{"formula": "RbSiH2", "sg": "C2", "xc": "r2SCAN", "minimum first-shell coordination distance d_min of Si [Å]": 1.536, "largest Si–ligand distance in the first coordination shell [Å]": 1.543}